Computed values

- P2 Te1 Y3 (space group P-3m1, #164): r²SCAN unit-cell volume (6 atoms) 149.4 Å³
- Rh2 Si2 U1 (space group I4/mmm, #139): r²SCAN conventional cell volume 164.3 Å³, number of formula units Z 2
- Ba4 Se6 Zr1 (space group R-3c, #167): r2SCAN+rVV10 unit cell volume (hexagonal axes, 66 atoms) 2084 Å³
- S1 Se3 Sn1 Ta1 (space group P3m1, #156): HSE06+D3(BJ) volume of the unit cell (Z = 1) 130.8 Å³, volume per atom 21.80 Å³
- C2 V2 W1 (space group R-3m, #166): r²SCAN cell volume (hexagonal axes) 160.9 Å³, number of atoms in the cell 15
- Co4 Fe3 Ga1 (space group P4/mmm, #123): r²SCAN cell volume (Z = 1) 91.44 Å³
- LiNiFe2F8 (space group P-1): r2SCAN+U cell volume V 135.5 Å³, number of atoms in the cell 12, volume per atom 11.29 Å³
- YTiN2 (space group P3): r²SCAN unit cell volume 839.8 Å³, number of atoms in the cell 68, volume per atom 12.35 Å³
- YIn2AlN4 (space group Pmm2): PET-OMat-S (machine-learned potential) unit-cell volume 99.91 Å³, number of formula units Z 1
- Sn4S3Se3Te2 (space group P3m1): r2SCAN+rVV10 volume of the conventional unit cell 316.2 Å³, number of formula units Z 1
- Mg3Sn2Se2Te3 (space group C2/m): PBEsol unit-cell volume (20 atoms) 519.7 Å³, volume per atom 25.98 Å³
- Ac1 Cl4 F2 La1 (space group P-6m2, #187): r2SCAN+rVV10 cell volume (8 atoms) 198.2 Å³
- As2 Sc1 Te2 (space group R-3m, #166): r2SCAN+rVV10 unit cell volume (hexagonal axes) 395.9 Å³, number of formula units Z 3
- Mn1 O4 Pt1 (space group C2/m, #12): SevenNet-l3i5+D3(BJ) (machine-learned potential) unit-cell volume (Z = 2) 131.1 Å³, volume per atom 10.93 Å³
- As1 F2 Na5 S4 (space group Amm2, #38): r²SCAN volume of the unit cell (24 atoms) 488.4 Å³
- Cu1 In2 (space group Fm-3m, #225): rMS-RPBEl volume of the conventional unit cell 252.0 Å³, number of atoms in the cell 12
- As1 B4 P2 Sb1 (space group Cm, #8): LDA volume of the unit cell (Z = 2) 212.0 Å³
- Au (gold): MACE-MPA-0 (machine-learned potential) unit cell volume 72.33 Å³, number of atoms in the cell 4
- In2 Li1 Mg2 Ni3 (space group P-4m2, #115): SevenNet-l3i5 (machine-learned potential) unit cell volume (Z = 1) 122.5 Å³
- Cu2 Ge1 Se1 Te2 (space group Cc, #9): r²SCAN unit cell volume (24 atoms) 601.0 Å³, volume per atom 25.04 Å³
- Bi1 Cu1 Ge1 (space group P3m1, #156): HSE06 unit cell volume (Z = 1) 65.09 Å³
- MgGa5P4 (space group R3m): RPBE cell volume V (hexagonal axes, Z = 3) 691.4 Å³, volume per atom 23.05 Å³
- minrecordite (CaZnC₂O₆): PBEsol unit cell volume (hexagonal axes) 319.3 Å³, number of formula units Z 3
- MnP-type molybdenum monoarsenide: SevenNet-l3i5 (machine-learned potential) cell volume V 131.6 Å³, number of atoms in the cell 8, volume per atom 16.45 Å³